First-principles data

CuPt₆Pd₅ [Immm]; DFT (r2SCAN); E_hull 13 meV per atom; cohesive energy per atom 4.93 eV/atom; Fermi-level density of states 1.61 per eV per atom; bare Sommerfeld coefficient 45.5 mJ/(mol K²); density 16.49 g/cm^3; formation energy with SOC -0.063 eV/atom
Ir₂RuV [P4/mmm]; DFT (r2SCAN); E_hull 2 meV per atom; cohesive energy per atom 6.74 eV/atom; Fermi-level density of states 0.66 per eV per atom; bare Sommerfeld coefficient 6.28 mJ/(mol K²); density 16.28 g/cm^3; formation energy with SOC -0.435 eV/atom
shandite-type Pb₂Rh₃Se₂; DFT (r2SCAN); E_hull 0.0 meV per atom; cohesive energy per atom 4.25 eV/atom; Fermi-level density of states 0.41 per eV per atom; bare Sommerfeld coefficient 6.79 mJ/(mol K²); density 10.42 g/cm^3; formation energy with SOC -0.352 eV/atom; vs experiment: density 10.63 g/cm³ (directly measured, not X-ray)
CdCsH [Cmcm]; r²SCAN+rVV10; E_hull 77 meV per atom; cohesive energy per atom 1.63 eV/atom; Fermi-level density of states 0.17 per eV per atom; bare Sommerfeld coefficient 1.23 mJ/(mol K²); density 4.75 g/cm^3
GaAl2BN4 [P21]; PET-MAD, harmonic, at constant volume, on a structure that the potential relaxed and DFT didn't; harmonic heat capacity at 298 K by a learned potential 114.4 J/(mol K)
BaYPdSe3 [P21/m]; r²SCAN+rVV10; E_hull 54 meV per atom; cohesive energy per atom 4.96 eV/atom; Fermi-level density of states 0.23 per eV per atom; bare Sommerfeld coefficient 3.30 mJ/(mol K²); density 5.79 g/cm^3
Sc₈AsSe₃S₄ [R3̄m]; DFT (r2SCAN); E_hull 32 meV per atom; cohesive energy per atom 5.36 eV/atom; Fermi-level density of states 0.50 per eV per atom; bare Sommerfeld coefficient 18.9 mJ/(mol K²); density 4.36 g/cm^3
SnV, thin (101̄1)-oriented layer, about 8 Å thick, with Ge for the outermost Sn; PBEsol+DMFT; linear specific heat coefficient γ 4.902 mJ/(mol K²)
WAs₂ [Cmc2₁]; DFT (r2SCAN); E_hull 68 meV per atom; cohesive energy per atom 4.58 eV/atom; Fermi-level density of states 0.18 per eV per atom; bare Sommerfeld coefficient 1.26 mJ/(mol K²); density 10.8 g/cm^3; formation energy with SOC 0.008 eV/atom
Zn₆RhLa₂ [P3̄m1]; DFT (r2SCAN); E_hull 98 meV per atom; cohesive energy per atom 2.85 eV/atom; Fermi-level density of states 0.61 per eV per atom; bare Sommerfeld coefficient 12.96 mJ/(mol K²); density 7.44 g/cm^3
Al₄Ni₂CoFeIr₄Zr₄ [I4̄2m], +1.5% biaxial strain in the (001) plane; PBEsol+DMFT; linear specific heat coefficient γ 43.01 mJ/(mol K²)
ZnNiHfMg [F4̄3m]; DFT (r2SCAN); E_hull 80 meV per atom; cohesive energy per atom 3.80 eV/atom; Fermi-level density of states 0.51 per eV per atom; bare Sommerfeld coefficient 4.80 mJ/(mol K²); density 8.64 g/cm^3; formation energy with SOC -0.250 eV/atom